Q: What does r2SCAN give for monoclinic BaSi(PO4)2 [No. 12]?
A: The rms displacement of Ba along the a axis at 298 K is 0.093 Å, the rms displacement of Ba along the b axis at 298 K is 0.094 Å, the root mean square atomic displacement (Ba, ∥ c, 298 K) is 0.075 Å, the rms displacement of Si along the a axis at 298 K is 0.062 Å, the rms displacement of Si along the b axis at 298 K is 0.058 Å and the root mean square atomic displacement (Si, ∥ c, 298 K) is 0.068 Å.

Task: estimate the r2SCAN result for Mg2Cr3TiS8 [R-3m].
Answer: root mean square atomic displacement (S, ∥ c, 298 K) 0.089 Å and root-mean-square displacement of sulfur perpendicular to the c axis at 298 K 0.096 Å